Simulation summary

At the r2SCAN meta-GGA level, Sc3N2S (space group P-3m1) shows a cell volume V (6 atoms) of 79.74 Å³.

At the r2SCAN meta-GGA level, NbTaSi (space group P3m1) shows a volume of the conventional unit cell (Z = 1) of 52.86 Å³.

At the r2SCAN+rVV10 level, rock-salt MgSe (space group Fm-3m) shows a unit cell volume (Z = 4) of 162.3 Å³.

According to r2SCAN+rVV10, Tc2Br8F (space group P-1) has a unit cell volume (Z = 1) of 311.2 Å³.